Calculated properties

Ac2PtN2 (space group #139) | r²SCAN | electrons per atom (filled shells, N 2p) 3.9 | band centre from the valence band top (filled shells, N 2p) -2.29 eV
Ti2Co2Pt2ZnAl (space group #115) | r²SCAN | electrons per atom (filled shells, Zn 3d) 10 | band centre from the Fermi level (filled shells, Zn 3d) -7.44 eV | electrons per atom (filled shells, Al 3p) 2.7 | band centre from the Fermi level (filled shells, Al 3p) -3.95 eV
InTiS2 (space group #156) | r²SCAN+rVV10 | electrons per atom (filled shells, In 5s) 1.4 | band centre from the Fermi level (filled shells, In 5s) -4.41 eV | electrons per atom (filled shells, In 5p) 1.5 | electrons per atom (filled shells, Ti 3d) 2.7 | band centre from the Fermi level (filled shells, Ti 3d) -3.54 eV | electrons per atom (filled shells, S 3p) 4.6
Mg4ZnIn3 (space group #123) | r²SCAN | electrons per atom (filled shells, Zn 3d) 10 | band centre from the Fermi level (filled shells, Zn 3d) -7.61 eV | electrons per atom (filled shells, In 5s) 1.4 | band centre from the Fermi level (filled shells, In 5s) -5.45 eV | electrons per atom (filled shells, In 5p) 2.8 | band centre from the Fermi level (filled shells, In 5p) -3.06 eV
Bi2SiO5 (space group #62) | r²SCAN | electrons per atom (filled shells, O 2p) 5.1 | band centre from the valence band top (filled shells, O 2p) -3.17 eV
C11H9ClN2O4 (space group P-1) | r²SCAN+rVV10 | electrons per atom (filled shells, C 2p) 2.7 | band centre from the valence band top (filled shells, C 2p) -5.74 eV | electrons per atom (filled shells, H 1s) 0.6 | band centre from the valence band top (filled shells, H 1s) -6.22 eV | electrons per atom (filled shells, O 2p) 4.3 | band centre from the valence band top (filled shells, O 2p) -4.69 eV
W3Te2Se2S2 (space group #156) | r²SCAN+rVV10 | electrons per atom (filled shells, W 5d) 5.0 | band centre from the valence band top (filled shells, W 5d) -3.42 eV | electrons per atom (filled shells, Te 5s) 1.8 | band centre from the valence band top (filled shells, Te 5s) -11.45 eV | electrons per atom (filled shells, Te 5p) 4.1 | band centre from the valence band top (filled shells, Te 5p) -3.45 eV
Y2Al2Sn (space group #65) | r²SCAN | electrons per atom (filled shells, Y 4d) 2.3 | band centre from the Fermi level (filled shells, Y 4d) -2.15 eV | electrons per atom (filled shells, Al 3p) 2.2 | band centre from the Fermi level (filled shells, Al 3p) -2.91 eV | electrons per atom (filled shells, Sn 5s) 1.3 | band centre from the Fermi level (filled shells, Sn 5s) -7.77 eV
W2RhIr (space group #47) | r²SCAN | electrons per atom (filled shells, W 5d) 4.9 | band centre from the Fermi level (filled shells, W 5d) -3.19 eV | electrons per atom (filled shells, Rh 4d) 8.2 | band centre from the Fermi level (filled shells, Rh 4d) -3.36 eV | electrons per atom (filled shells, Ir 5d) 7.8 | band centre from the Fermi level (filled shells, Ir 5d) -3.77 eV
Pd6GaSe2 (space group I4mm) | r²SCAN | electrons per atom (filled shells, Se 4p) 4.3 | band centre from the Fermi level (filled shells, Se 4p) -4.37 eV
La2Zn2Sn (space group #65) | r²SCAN | electrons per atom (filled shells, Sn 5s) 1.4 | band centre from the Fermi level (filled shells, Sn 5s) -7.20 eV | electrons per atom (filled shells, Sn 5p) 3.1 | band centre from the Fermi level (filled shells, Sn 5p) -1.75 eV
Ba5Sb3H (space group #140) | r²SCAN+rVV10 | electrons per atom (filled shells, Ba 5p) 6.0 | band centre from the valence band top (filled shells, Ba 5p) -13.58 eV | electrons per atom (filled shells, Sb 5s) 1.8 | band centre from the valence band top (filled shells, Sb 5s) -7.84 eV | electrons per atom (filled shells, Sb 5p) 4.9 | band centre from the valence band top (filled shells, Sb 5p) -1.05 eV